First-principles data

## Pt3Ni5Zr [Imm2]
DFT (r2SCAN) results
unit-cell volume: 240.4 Å³
number of atoms in the cell: 18

## ZnAgHf [P-62m]
MACE-MPA-0 (machine-learned potential) results
unit-cell volume: 161.2 Å³
number of atoms in the cell: 9

## CdCl2 [R-3m]
HSE06+D3 results
unit-cell volume (hexagonal axes): 219.3 Å³
number of formula units Z: 3

## PbHfSr2O6 [C2/m]
optB88-vdW results
unit-cell volume: 293.3 Å³
number of atoms in the cell: 20

## CsCl-type MnV
DFT (PBE) results
unit-cell volume (2 atoms): 23.85 Å³

## NbHfPb2O6 [P4/mmm]
DFT (PBE) results
unit-cell volume (10 atoms): 140.8 Å³
volume per atom: 14.08 Å³

## Ga3GeSe2 [Immm]
hybrid DFT (HSE06) results
unit-cell volume (Z = 2): 239.6 Å³

## NaC [I41/acd]
DFT (PBE) results
unit-cell volume: 575.8 Å³
number of atoms in the cell: 32